Calculated properties

- trigonal PtNi3Al6 [P3m1]: r2SCAN cell volume (10 atoms) 141.7 Å³, volume per atom 14.17 Å³
- tetragonal Cd3SSe2 [I-4m2]: Stillinger-Weber (force field) unit cell volume 320.5 Å³, number of formula units Z 2
- cubic Ru [Fm-3m]: r2SCAN+rVV10 volume of the conventional unit cell 53.95 Å³, number of atoms in the cell 4
- orthorhombic TlCuO [Cccm]: r2SCAN+U unit cell volume 946.6 Å³, number of formula units Z 16
- cubic CdIn7 [Fm-3m]: PBEsol unit cell volume (Z = 4) 802.0 Å³, volume per atom 25.06 Å³
- Ba3(BO3)As [P63/mmc]: r2SCAN unit cell volume (Z = 2) 369.1 Å³, volume per atom 23.07 Å³
- CuBS2 [I-42d]: LDA volume of the unit cell 214.6 Å³, number of atoms in the cell 16
- Mg2ZnO3 [P42/mmc]: r2SCANh unit cell volume (12 atoms) 172.3 Å³
- cubic SnSi7 [P-43m]: GFN1-xTB (tight binding) cell volume V 183.7 Å³, number of atoms in the cell 8, volume per atom 22.96 Å³
- monoclinic BaAs2H8 [C2/m]: PET-MAD-S 1.6+D3(BJ) (machine-learned potential) (remark: doubtful: it relaxed to a cell whose proportions differ from the given one's by over 8%) unit-cell volume 345.9 Å³, number of formula units Z 2
- Zr4TcZn3 [P4/mmm]: r2SCAN unit cell volume (8 atoms) 146.1 Å³
- monoclinic Al4SbPAs2 [Pm]: PET-OMat-S (machine-learned potential) cell volume (8 atoms) 194.7 Å³